L12 Pt3Ti [Pm-3m] by HSE → unit cell volume (4 atoms) 59.75 Å³
Rb2PdPtO4 [Amm2] by r²SCAN → unit cell volume 344.0 Å³, number of formula units Z 2
W₂Mo₂S₂Te₅Se [No. 6] by PBE+D3(BJ) → unit cell volume 264.7 Å³, number of atoms in the cell 12
Cs2SiH6 [Fm-3m] by r²SCAN → unit cell volume (36 atoms) 619.2 Å³
RhNbO₄ [No. 12] by r²SCAN → unit cell volume 312.5 Å³, number of formula units Z 4, volume per atom 13.02 Å³
TaNbCr₄Mo₂ [No. 115] by GGA-PBEsol → unit cell volume 110.3 Å³, number of formula units Z 1
CaMgLa₄S₆ [No. 10] by MS-PBEl → unit cell volume (Z = 1) 289.7 Å³, volume per atom 24.14 Å³
SrAu₂Sn₂ [No. 129] by r²SCAN → unit cell volume 251.8 Å³, number of atoms in the cell 10
NbOCl₃ [No. 136] by r2SCAN+D3(BJ) → unit cell volume 452.5 Å³, number of formula units Z 4, volume per atom 22.62 Å³
Mg₆Sc₆Zr₂Ti [No. 69] by GGA-PBEsol → unit cell volume 1338 Å³, number of formula units Z 4
Bi₄CoFe₃O₁₂ [No. 1] by r2SCAN+U → unit cell volume 249.0 Å³, number of formula units Z 1
TiTaMoAl [No. 99] by r²SCAN → unit cell volume (Z = 1) 65.48 Å³
CuZr₂O₅ [No. 2] by r²SCAN → unit cell volume (Z = 2) 192.3 Å³
MnPt₂Be₂ [No. 71] by r²SCAN → unit cell volume 255.2 Å³, number of atoms in the cell 20, volume per atom 12.76 Å³
Ga₃Al₂P₂As₃ [No. 44] by GGA-PBE → unit cell volume 450.0 Å³, number of formula units Z 2
Ga₃WN₅ [No. 7] by r2SCAN+rVV10 → unit cell volume (Z = 8) 820.8 Å³, volume per atom 11.40 Å³
lacunar spinel GaV₄Se₈ [No. 216] by revPBE+D3 → unit cell volume 996.8 Å³, number of atoms in the cell 52, volume per atom 19.17 Å³
KH₃Se₂O₆ [No. 60] by HSE → unit cell volume (Z = 4) 689.3 Å³
Au₄Ag₂LiCd₂ [No. 8] by r²SCAN → unit cell volume 316.7 Å³, number of formula units Z 2, volume per atom 17.59 Å³
YSbSe₃ [No. 11] by r2SCAN+rVV10 → unit cell volume (Z = 2) 283.6 Å³
Th₃N₃H₂ [No. 160] by r2SCAN+rVV10 → unit cell volume (hexagonal axes) 373.7 Å³, number of formula units Z 3, volume per atom 15.57 Å³
LaY2RhPd2Al3 [Amm2] by MACE-MPA-0 (machine-learned potential) → unit cell volume 376.7 Å³, number of formula units Z 2
HfZrS₃Te [No. 156] by r2SCAN+D3(BJ) → unit cell volume 147.0 Å³, number of formula units Z 1, volume per atom 24.50 Å³
ZnCdSb₂P₂ [No. 1] by r²SCAN → unit cell volume (6 atoms) 149.6 Å³, volume per atom 24.94 Å³
CaLu₂O₄ [No. 227] by GGA-PBEsol → unit cell volume 830.4 Å³, number of atoms in the cell 56
Gd₂Ni₂Cl [No. 187] by r2SCAN+rVV10 → unit cell volume 105.2 Å³, number of formula units Z 1, volume per atom 21.04 Å³
ScHf₅N₆ [No. 12] by GGA-PBEsol → unit cell volume 271.9 Å³, number of atoms in the cell 24
Li₂AgAsS₄ [No. 121] by GGA-PBEsol → unit cell volume 325.0 Å³, number of formula units Z 2
Ag₂PbSeS₂ [No. 36] by HSE06+D3 → unit cell volume 609.8 Å³, number of formula units Z 4
tetragonal WO₃ [No. 130] by GGA-PBEsol → unit cell volume (Z = 4) 217.7 Å³
Ta₅Cu [No. 123] by BEEF-vdW → unit cell volume (Z = 1) 104.3 Å³
rock-salt LiH by GGA-PBEsol → unit cell volume 63.04 Å³, number of atoms in the cell 8